Within DFT (r2SCAN), rubidium mercury aluminum fluoride (RbHgAlF6) (P312, No. 149) is found to have an effective mass of holes in the a–b plane of 9.9 mₑ.
K3SrMg2Cl9 (P-3m1) was studied in r²SCAN+rVV10, where its effective mass of holes in the a–b plane equals 2.0 mₑ and its hole effective mass along c equals 3.2 mₑ.
hafnium fluoride (HfF4) (I4_1/amd, No. 141) was studied in DFT (r2SCAN), where its effective mass of holes in the a–b plane equals 9.0 mₑ and its hole effective mass along c equals 1.3 mₑ.
chondrodite (Mg5Si2O8F2) was studied in DFT (r2SCAN), where its hole effective mass at 2° from the c axis equals 2.0 mₑ, its mh* along b equals 9.9 mₑ and its hole effective mass mh* at 2° from the (100) normal equals 17 mₑ.
CoCrO4·H2O (C2/c, No. 15) was studied in r²SCAN+U, where its mh* along b equals 2.8 mₑ, its hole effective mass mh* at 8° from the (100) normal equals 3.8 mₑ and its hole effective mass at 8° from the c axis equals 4.7 mₑ.
Within r²SCAN+rVV10, rubidium holmium yttrium sulfide (Rb2HoYS4) (P2/m, No. 10) is found to have a mh* along b of 0.63 mₑ, an a-axis hole effective mass of 0.63 mₑ and a hole effective mass perpendicular to the ab plane of 4.4 mₑ.
sodium iron oxide (Na5FeO4) (Pbca, No. 61) was studied in r²SCAN+U, where its a-axis hole effective mass equals 13 mₑ and its mh* along b equals 26 mₑ.
sodium platinum sulfide (Na2PtS2) (Cmc2_1, No. 36) was studied in DFT (r2SCAN), where its a-axis hole effective mass equals 0.84 mₑ, its hole effective mass along c equals 3.0 mₑ and its mh* along b equals 8.9 mₑ.
Within DFT (r2SCAN), CaAl2TeO6 (C2/c) is found to have a hole mass mh at 21 degrees from [101] of 1.9 mₑ, a mh* along b of 4.3 mₑ and a hole mass mh at 11 degrees from [10−1] of 6.8 mₑ.
potassium cadmium zinc telluride (K2CdZn2Te4) (C2/m, No. 12) was studied in r²SCAN+rVV10, where its hole effective mass along c equals 0.31 mₑ, its mh* along b equals 0.74 mₑ and its hole effective mass perpendicular to the bc plane equals 16 mₑ.
calcium bismuth gallium oxide (CaBi2GaO6) (R3, No. 146) was studied in DFT (r2SCAN), where its effective mass of holes in the a–b plane equals 8.1 mₑ and its hole effective mass along c equals 8.1 mₑ.
TlPmGeS4 (P2_1/m, No. 11) was studied in r²SCAN+rVV10, where its mh* along b equals 0.47 mₑ, its hole effective mass at 13 degrees from the crystallographic a direction equals 2.7 mₑ and its mh at 13° to the (001) plane normal equals 3.5 mₑ.
Within r²SCAN+rVV10, Ge3As2P (C2/m) is found to have a hole effective mass at 5 degrees from the crystallographic a direction of 0.20 mₑ, a mh* along b of 0.46 mₑ and a mh at 5° to the (001) plane normal of 4.8 mₑ.
calcium zirconium nitride (Ca7ZrN6) (Ibam, No. 72) was studied in DFT (r2SCAN), where its hole effective mass along c equals 2.6 mₑ, its a-axis hole effective mass equals 3.1 mₑ and its mh* along b equals 3.3 mₑ.
Within DFT (r2SCAN), Pb2OsO5(OH) (Cm) is found to have a hole effective mass mh* at 9° from the (100) normal of 1.1 mₑ, a mh* along b of 2.2 mₑ and a hole effective mass at 9° from the c axis of 17 mₑ.
sodium scandium plutonium telluride (Na2ScPuTe4) (P2/m, No. 10) was studied in r²SCAN+rVV10, where its a-axis hole effective mass equals 0.23 mₑ, its mh* along b equals 0.78 mₑ and its hole effective mass perpendicular to the ab plane equals 3.0 mₑ.
SrCoO3 (Pna21) was studied in r²SCAN+U, where its hole effective mass along c equals 3.8 mₑ and its a-axis hole effective mass equals 6.9 mₑ.
Within DFT (r2SCAN), europium bismuth indium oxide (Eu2BiInO7) (Imma, No. 74) is found to have a mh* along b of 1.5 mₑ, an a-axis hole effective mass of 5.5 mₑ and a hole effective mass along c of 12 mₑ.
Within r²SCAN+U, Co7Sb2O12 (C2, No. 5) is found to have an a-axis hole effective mass of 2.3 mₑ and a mh* along b of 2.9 mₑ.
TiBrCl2 (Amm2, No. 38) was studied in r²SCAN+U+rVV10, where its a-axis hole effective mass equals 0.92 mₑ, its mh* along b equals 8.9 mₑ and its hole effective mass along c equals 26 mₑ.
Within DFT (r2SCAN), strontium calcium tin oxide (SrCa3Sn4O12) (Pm, No. 6) is found to have a hole mass mh at 7 degrees from [10−1] of 2.6 mₑ, a mh* along b of 3.7 mₑ and a hole mass mh at 6 degrees from [101] of 5.2 mₑ.
Rb3PaV2Te6 (C2/m) was studied in r²SCAN+rVV10, where its hole effective mass along c equals 9.8 mₑ, its hole effective mass perpendicular to the bc plane equals 19 mₑ and its mh* along b equals 23 mₑ.
Within r²SCAN+rVV10, C15H15CuNO5 (P21) is found to have an a-axis hole effective mass of 7.9 mₑ.
Within r²SCAN+rVV10, Ba2PbB2S6 (C2/m, No. 12) is found to have a mh* along b of 0.38 mₑ, a hole effective mass at 4° from the c axis of 0.63 mₑ and a hole effective mass mh* at 4° from the (100) normal of 2.4 mₑ.